First-principles data

[GGA-PBEsol] ZrSnS4, sheet, +3% uniaxial strain in its plane, at right angles to a shortest lattice vector, other dimensions held: ionization potential = 6.51 eV
[HSEsol] clinopyroxene MgGeO3, (001) slab, slab thickness = 10.3 Å: surface ionization energy = 7.92 eV
[PBE+D3(BJ)] In1 S1, 2D sheet: ionization potential = 6.41 eV
[rev-vdW-DF2] WZ AlAs, (10-10) slab, slab thickness = 6.9 Å: surface ionization energy = 5.59 eV [experiment: AlAs (F-43m): surface ionisation energy = 6 eV]
[HSE] trigonal Cd1 Hg2 S3 in P3m1, (11-20) slab, slab thickness = 8.5 Å: surface ionization energy = 6.32 eV
[HSE06@PBE] tetragonal Al1 Li1 O2 in P4_12_12, (001) slab, slab thickness = 9.4 Å: surface ionization energy = 7.65 eV
[LDA] rhombohedral As4 Ga5 P1 in R3m, (11-20) slab, slab thickness = 7.9 Å: surface ionization energy = 5.08 eV
[RPBE] BP, (10-10) film, about 8 Å thick: ionization potential = 5.03 eV
[PBEsol+D3(BJ)] SnSb2Se2Te2, sheet (remark: doubtful): ionization potential = 4.29 eV
[LDA] SnPtS4 in P2/m, sheet, 2 layers: surface ionization energy = 6.27 eV
[GGA-PBEsol] orthorhombic V2O5 in Pmmn, (010) slab, slab thickness = 17.3 Å: surface ionization energy = 6.63 eV
[rSCAN] trigonal Ge2 Se1 Sn1 Te2 in P3m1, (11-20) slab, slab thickness = 8.3 Å: surface ionization energy = 4.77 eV
[GGA-PBE] Mo1 S5 Se1 W2, 2D sheet (remark: doubtful): ionization potential = 5.83 eV
[revPBE] Ge-IV, (110) slab, H-capped slab of thickness 4.9 Å: surface ionization energy = 4.80 eV
[GGA-PBEsol] monoclinic Ge2 Si2 Ti1 Zr1 in C2, (100) slab, slab thickness = 4.4 Å: surface ionization energy = 4.30 eV
[revTPSS] Ruddlesden-Popper Ba2SnO4, (001) slab, slab thickness = 19.8 Å: surface ionization energy = 3.73 eV